First-principles data

Within a dielectric-dependent hybrid + spin-orbit coupling, Na0.5Ag0.5NbO3/KTa0.75Nb0.25O3 on Na0.5Ag0.5NbO3(001) (remark: this method failed a lab check: barrier for electrons) is found to have a CBO (second layer relative to the first layer) of 0.189 eV.
Within HSE06 + spin-orbit coupling, the AlAs₁₋ₓPₓ (x = 0.125)/GaAs₁₋ₓPₓ (x = 0.25) heterojunction on a (001) AlAs substrate is found to have a CBO (second layer relative to the first layer) of 0.082 eV, a VBO (first layer relative to the second layer) of -0.566 eV, a computed band gap Eg of the first layer of 1.951 eV and a computed band gap Eg of the second layer of 1.468 eV.
ZnS0.25Se0.125Te0.625/ZnSe0.4375Te0.5625 on InP(001) was studied in HSE06 + spin-orbit coupling, where its CBO (second layer relative to the first layer) equals 0.010 eV, its VBO (first layer relative to the second layer) equals 0.015 eV, its computed band gap Eg of the first layer equals 1.868 eV and its computed band gap Eg of the second layer equals 1.893 eV.
Ge/Si0.25Ge0.75 on Si0.5Ge0.5(001) was studied in HSE06 + spin-orbit coupling, where its CBO (second layer relative to the first layer) equals -0.090 eV, its VBO (first layer relative to the second layer) equals 0.257 eV, its computed band gap Eg of the first layer equals 0.681 eV and its computed band gap Eg of the second layer equals 0.848 eV.
β-Al0.75In0.5Ga0.75O3/β-Ga2O3 on β-Al0.5Ga1.5O3(001) was studied in a dielectric-dependent hybrid + spin-orbit coupling, where its CBO (second layer relative to the first layer) equals 0.00975 eV, its computed band gap Eg of the first layer equals 4.99 eV and its computed band gap Eg of the second layer equals 5.15 eV.
the Si₁₋ₓGeₓ (x = 0.28125)/Si₁₋ₓGeₓ (x = 0.03125) heterojunction on a (001) Si substrate was studied in HSE06 + spin-orbit coupling, where its CBO (second layer relative to the first layer) equals -0.0810 eV, its VBO (first layer relative to the second layer) equals 0.263 eV, its computed band gap Eg of the first layer equals 0.915 eV and its computed band gap Eg of the second layer equals 1.10 eV.
the AlₓGa₁₋ₓSb (x = 0.8125)/AlₓGa₁₋ₓSb (x = 0.3125) heterojunction on a (001) GaSb substrate was studied in HSE06 + spin-orbit coupling, where its CBO (second layer relative to the first layer) equals -0.164 eV, its VBO (first layer relative to the second layer) equals -0.223 eV, its computed band gap Eg of the first layer equals 1.37 eV and its computed band gap Eg of the second layer equals 0.984 eV.
Within a dielectric-dependent hybrid + spin-orbit coupling, Na0.5Ag0.5NbO3/NaTaO3 on Na0.5Ag0.5NbO3(001) (remark: this method failed a lab check: barrier for electrons) is found to have a CBO (second layer relative to the first layer) of 0.908 eV.
Within HSE06 + spin-orbit coupling, the InₓAl₁₋ₓAs (x = 0.1875)/GaAs heterojunction on a (001) GaAs substrate is found to have a CBO (second layer relative to the first layer) of -0.142 eV, a VBO (first layer relative to the second layer) of -0.402 eV, a computed band gap Eg of the first layer of 1.848 eV and a computed band gap Eg of the second layer of 1.304 eV.
the Si₁₋ₓGeₓ (x = 0.75)/Si₁₋ₓGeₓ (x = 0.59375) heterojunction on a (001) Si₀.₂₅Ge₀.₇₅ substrate was studied in HSE06 + spin-orbit coupling, where its CBO (second layer relative to the first layer) equals -0.167 eV, its VBO (first layer relative to the second layer) equals 0.102 eV, its computed band gap Eg of the first layer equals 0.925 eV and its computed band gap Eg of the second layer equals 0.860 eV.
the InₓGa₁₋ₓAs (x = 0.625)/InₓAl₁₋ₓAs (x = 0.4375) heterojunction on a (001) InP substrate was studied in HSE06 + spin-orbit coupling, where its CBO (second layer relative to the first layer) equals 0.676 eV, its VBO (first layer relative to the second layer) equals 0.316 eV, its computed band gap Eg of the first layer equals 0.536 eV and its computed band gap Eg of the second layer equals 1.53 eV.
Within a dielectric-dependent hybrid + spin-orbit coupling, the LaScO₃/SrZrₓSn₁₋ₓO₃ (x = 0.25) heterojunction on a (001) LaScO₃ substrate (remark: this method failed a lab check: barrier for electrons) is found to have a CBO (second layer relative to the first layer) of -1.396 eV.
Within HSE06 + spin-orbit coupling, the AlₓGa₁₋ₓAs (x = 0.5)/AlAs heterojunction on a (001) In₀.₀₆₂₅Al₀.₉₃₇₅P substrate is found to have a CBO (second layer relative to the first layer) of -0.275 eV, a VBO (first layer relative to the second layer) of 0.302 eV, a computed band gap Eg of the first layer of 1.684 eV and a computed band gap Eg of the second layer of 1.711 eV.
Within a dielectric-dependent hybrid + spin-orbit coupling, Sr0.5Pb0.5Ti0.5Ge0.5O3/YGa0.5Sc0.5O3 on SrTiO3(001) (remark: this method failed a lab check: barrier for electrons) is found to have a CBO (second layer relative to the first layer) of 2.35 eV.
Within HSE06 + spin-orbit coupling, the GaAs₁₋ₓPₓ (x = 0.5)/Al₀.₃₇₅Ga₀.₆₂₅P₀.₆₈₇₅Sb₀.₃₁₂₅ heterojunction on a (001) GaAs₀.₅P₀.₅ substrate is found to have a CBO (second layer relative to the first layer) of -0.289 eV, a VBO (first layer relative to the second layer) of -0.394 eV, a computed band gap Eg of the first layer of 2.005 eV and a computed band gap Eg of the second layer of 1.322 eV.
Within HSE06 + spin-orbit coupling, the GaAs₁₋ₓPₓ (x = 0.25)/GaAs₁₋ₓPₓ (x = 0.125) heterojunction on a (001) GaAs substrate is found to have a CBO (second layer relative to the first layer) of -0.068 eV, a VBO (first layer relative to the second layer) of -0.037 eV, a computed band gap Eg of the first layer of 1.506 eV and a computed band gap Eg of the second layer of 1.401 eV.
Within HSE06 + spin-orbit coupling, the GaAs₁₋ₓSbₓ (x = 0.6875)/AlₓGa₁₋ₓSb (x = 0.3125) heterojunction on a (001) GaSb substrate is found to have a CBO (second layer relative to the first layer) of 0.599 eV, a VBO (first layer relative to the second layer) of 0.084 eV, a computed band gap Eg of the first layer of 0.300 eV and a computed band gap Eg of the second layer of 0.984 eV.
the HgₓZn₁₋ₓS (x = 0.625)/Hg₀.₀₆₂₅Cd₀.₈₁₂₅Mg₀.₁₂₅S heterojunction on a (001) Hg₀.₆₂₅Zn₀.₃₇₅S substrate was studied in HSE06 + spin-orbit coupling, where its CBO (second layer relative to the first layer) equals 0.550 eV, its VBO (first layer relative to the second layer) equals 0.377 eV, its computed band gap Eg of the first layer equals 1.237 eV and its computed band gap Eg of the second layer equals 2.163 eV.
Within HSE06 + spin-orbit coupling, GaAs0.625P0.125Sb0.25/Al0.125Ga0.875P0.5Sb0.5 on GaAs(110) is found to have a CBO (second layer relative to the first layer) of -0.056 eV, a VBO (first layer relative to the second layer) of 0.012 eV, a computed band gap Eg of the first layer of 1.091 eV and a computed band gap Eg of the second layer of 1.047 eV.
the GaP/Al₀.₃₇₅Ga₀.₆₂₅As₀.₀₆₂₅P₀.₉₃₇₅ heterojunction on a (001) GaP substrate was studied in HSE06 + spin-orbit coupling, where its CBO (second layer relative to the first layer) equals -0.223 eV, its VBO (first layer relative to the second layer) equals 0.151 eV, its computed band gap Eg of the first layer equals 2.218 eV and its computed band gap Eg of the second layer equals 2.146 eV.
Within a dielectric-dependent hybrid + spin-orbit coupling, the YAlₓLu₁₋ₓO₃ (x = 0.25)/SrₓPb₁₋ₓTiO₃ (x = 0.5) heterojunction on a (001) NdScO₃ substrate (remark: this method failed a lab check: barrier for electrons) is found to have a CBO (second layer relative to the first layer) of -2.980 eV.
Within HSE06 + spin-orbit coupling, the AlₓGa₁₋ₓAs (x = 0.125)/InₓGa₁₋ₓP (x = 0.4375) heterojunction on a (001) GaAs substrate is found to have a CBO (second layer relative to the first layer) of 0.119 eV, a VBO (first layer relative to the second layer) of 0.396 eV, a computed band gap Eg of the first layer of 1.44 eV and a computed band gap Eg of the second layer of 1.95 eV.
Within HSE06 + spin-orbit coupling, the In₀.₀₆₂₅Al₀.₄₃₇₅Ga₀.₅N/GaN heterojunction on a (0001) GaN substrate is found to have a CBO (second layer relative to the first layer) of -0.318 eV, a computed band gap Eg of the first layer of 3.83 eV and a computed band gap Eg of the second layer of 3.22 eV.
the β-Al₁.₂₅In₀.₅Ga₀.₂₅O₃/β-(InₓGa₁₋ₓ)₂O₃ (x = 0.125) heterojunction on a (2̄01) β-In₀.₂₅Ga₁.₇₅O₃ substrate was studied in a dielectric-dependent hybrid + spin-orbit coupling, where its CBO (second layer relative to the first layer) equals -0.688 eV, its computed band gap Eg of the first layer equals 5.560 eV and its computed band gap Eg of the second layer equals 4.757 eV.